We ran r²SCAN+rVV10 on monoclinic PbSrP2S6 (P21) and found that its unit cell volume (Z = 2) is 468.6 Å³.

We ran r²SCAN+D3(BJ)-ATM on monoclinic Ba4SiGeS4Se4 (Pm) and found that its unit cell volume (14 atoms) is 403.3 Å³.

We ran r²SCAN+D4 on Li3N (P6/mmm) and found that its unit cell volume (4 atoms) is 43.17 Å³.

When tetragonal Ga2Co (P4/mmm) is calculated with r²SCAN+rVV10, the unit cell volume is 43.38 Å³ and the number of formula units Z is 1.

When tetragonal Ba2SO (P-4m2) is calculated with AM05, the unit cell volume (Z = 1) is 131.6 Å³.

When orthorhombic SnPtTe (Pbca) is calculated with BEEF-vdW, the unit cell volume (Z = 8) is 600.5 Å³ and the volume per atom is 25.02 Å³.

We ran r²SCAN+U+rVV10 on NiO (Fm-3m) and found that its unit cell volume (Z = 4) is 72.48 Å³.

When trigonal GeSi5 (P-3m1) is calculated with Tersoff (force field), the unit cell volume is 245.2 Å³ and the number of formula units Z is 2.

When tetragonal Zn2Pt2Ba (I4/mmm) is calculated with vdW-DF3-opt2, the unit cell volume is 207.9 Å³ and the number of atoms in the cell is 10.

When monoclinic HSbTe2 (C2/m) is calculated with r²SCAN+D3(BJ), the unit cell volume (Z = 4) is 456.3 Å³.

We ran DFT-PBEsol on trigonal Al2MgSi2 (P-3m1) and found that its unit cell volume is 94.15 Å³ and its number of atoms in the cell is 5.

When tetragonal Sn2CaBaO6 (P4/mmm) is calculated with DFT-PBE, the unit cell volume is 143.5 Å³ and the number of formula units Z is 1.